Computed values

r2SCAN+rVV10 predicts that BaMg2P2(10-11)/SiSe2(010) has a work per unit area to separate the interface into two free surfaces of 0.291 J/m², a shortest interatomic distance across the interface of 2.88 Å and an interfacial dipole shift of -0.278 eV.

r2SCAN+rVV10 gives RuO2(100)/ZrAl3(001), lattice match 2 a work per unit area to separate the interface into two free surfaces of 5.25 J/m², a shortest interatomic distance across the interface of 1.78 Å and a contact potential difference Φ(film) − Φ(substrate) of 1.62 eV.

r2SCAN+rVV10 predicts that Mg(0001)/MgO2H2(0001) (remark: this method failed a lab check: work of separation) has a work per unit area to separate the interface into two free surfaces of 0.251 J/m².

r2SCAN+rVV10 predicts that CaCl2(100)/BaO2(110) has a work per unit area to separate the interface into two free surfaces of 0.36 J/m², a shortest interatomic distance across the interface of 2.15 Å and an interfacial dipole shift of 2.23 eV.

r2SCAN+rVV10 predicts that P4mm BaTiO3(110) on F-43m AlAs(110) has a work per unit area to separate the interface into two free surfaces of 1.64 J/m², a shortest interatomic distance across the interface of 1.81 Å and an interfacial dipole shift of -2.07 eV.

r2SCAN+rVV10 gives the TaC(001)/Ir(111) interface (remark: this method failed its lab check) a reversible work per unit area to separate the interface into two free surfaces of 3.76 J/m², a work of adhesion (lesser of the work of separation and twice the metal surface energy) of 3.76 J/m² and an equilibrium contact angle of 73 degrees.

r2SCAN+rVV10 predicts that monoclinic HfZrO4(001) [ferroelectric hafnia (100)]/orthorhombic BiVO4(010) has a work per unit area to separate the interface into two free surfaces of 1.96 J/m², a shortest interatomic distance across the interface of 2.29 Å and an interfacial dipole shift of 0.43 eV.

r2SCAN+rVV10 predicts that MgGeAs2(100)/Sc2O2S(0001) has a work per unit area to separate the interface into two free surfaces of 0.654 J/m², a shortest interatomic distance across the interface of 1.91 Å and an interfacial dipole shift of 0.350 eV.